Computed values

Task: estimate the DFT-r2SCAN result for Nb5MnRu10B4 in P4/m.
Answer: nearest neighbours (Ru–B) 2.14 Å, nearest neighbours (Mn–Ru) 2.59 Å, nearest neighbours (Nb–Ru) 2.62 Å and nearest neighbours (Nb–B) 2.64 Å